First-principles data

the interface between osmium (0001) and C-terminated ditungsten carbide (110) (ζ-Fe2N structure) was studied in r²SCAN+rVV10, where its work of separation equals 4.11 J/m², its work of adhesion (limited to the metal's work of cohesion) equals 4.11 J/m², its Young–Dupré contact angle equals 83 deg and its interlayer distance at the interface equals 1.66 angstrom.